Simulation summary

According to PET-MAD-S 1.6 (machine-learned potential), tetragonal TaGaP [P4/nmm] has a heat of formation of -0.5 eV/atom.